Calculated properties

We ran DFT-r2SCAN on ZrPt2In7 (I4/mmm, #139) and found that its interband ε_2 averaged over 800–2500 nm is 26.

When Ta3W2Al6 (Cmmm, #65) is calculated with DFT-r2SCAN, the enthalpy of formation is -0.13 eV atom⁻¹.

When Ti2NbNi (P4/mmm, #123) is calculated with DFT-r2SCAN, the shortest Ti–Ni bond length is 2.64 angstrom and the shortest Ti–Nb bond length is 2.79 angstrom.

When Sr2NiTeO6 (P21/c, #14) is calculated with r2SCAN+U, the average vibrational frequency of the strontium atoms is 136 cm^-1, the average vibrational frequency of the nickel atoms is 211 cm^-1, the average vibrational frequency of the tellurium atoms is 268 cm^-1 and the average vibrational frequency of the oxygen atoms is 413 cm^-1.

When Li3LaBi2 (P-3m1) is calculated with DFT-HSE06, the calculated E_g (direct) is 1.10 eV and the calculated electronic band gap E_g with SOC included is 0.00 eV.

When Cu2AsO4 (I41/amd, #141) is calculated with r2SCAN+U, the density of states at the Fermi level is 0.40 per eV per atom.

We ran DFT-HSE06 on LuNiAl2(001) (Cmcm, #63) (13.5 Å film) (remark: doubtful: it includes the strain energy of another functional's geometry) and found that its specific surface energy is 1.97 J/m^2.

When Ca3Pt3Cu (Cmcm) is calculated with DFT-r2SCAN, the absorption cross section per unit volume of a small sphere in water from 400 to 700 nm is 22 μm²/μm³ and the absorption cross section per unit volume of a small sphere in water from 700 to 1350 nm is 7.2 μm²/μm³.